First-principles data

Cs2TlGaSe6 (Cm) was studied in LDA, where its conventional cell volume (Z = 2) equals 617.0 Å³.
Within optB86b-vdW, FeNiPdPt (Pmmm, No. 47) is found to have a conventional cell volume of 53.38 Å³ and a number of atoms in the cell of 4.
Within GFN1-xTB (tight binding), corundum-type titanium(III) oxide is found to have a conventional cell volume (hexagonal axes, 30 atoms) of 284.1 Å³.
Within r²SCAN, NSiY$_3$ (Cmcm, No. 63) is found to have a conventional cell volume of 417.4 Å³ and a number of formula units Z of 4.
Within HISS, NTiV$_2$ (P4/nmm, No. 129) is found to have a conventional cell volume (Z = 2) of 90.57 Å³.
Within GGA-PBEsol, C$_3$NbTi$_5$ (P31m, No. 157) is found to have a conventional cell volume of 116.9 Å³ and a number of formula units Z of 1.
Within r²SCAN, ordered Hg$_{0.4}$Zn$_{0.6}$S$_{0.6}$Te$_{0.4}$ (Cm, No. 8) is found to have a conventional cell volume (20 atoms) of 503.8 Å³ and a volume per atom of 25.19 Å³.
Within PET-MAD-S 1.6 (machine-learned potential), ordered Sc$_2$S$_2$Te$_{0.5}$Se$_{0.5}$ (C2/m, No. 12) is found to have a conventional cell volume of 482.8 Å³ and a number of atoms in the cell of 20.
PtTe$_3$ (P4/mmm, No. 123) was studied in GGA-PBEsol, where its conventional cell volume equals 100.7 Å³ and its number of atoms in the cell equals 4.
CaCdO$_6$TeZn (R3, No. 146) was studied in MACE-MPA-0 (machine-learned potential), where its conventional cell volume (hexagonal axes, Z = 3) equals 387.4 Å³.
Within PBE+D3, perovskite potassium magnesium hydride is found to have a conventional cell volume (5 atoms) of 64.83 Å³ and a volume per atom of 12.97 Å³.
Within PET-OMAD-S (machine-learned potential), HfTa (Cmmm, No. 65) is found to have a conventional cell volume (Z = 2) of 76.86 Å³.
Au$_2$InPd (P4/mmm, No. 123) was studied in r²SCAN, where its conventional cell volume equals 69.81 Å³ and its number of formula units Z equals 1.
In2GaAlAs4 (Pm) was studied in GGA-PBE, where its conventional cell volume (8 atoms) equals 212.5 Å³.
Within PET-MAD-S 1.6 (machine-learned potential), SnSi3CGe3 (Cm) is found to have a conventional cell volume of 309.9 Å³ and a number of formula units Z of 2.
BaGaN$_3$TaY (P2$_1$/m, No. 11) was studied in r²SCAN, where its conventional cell volume equals 496.7 Å³ and its number of formula units Z equals 4.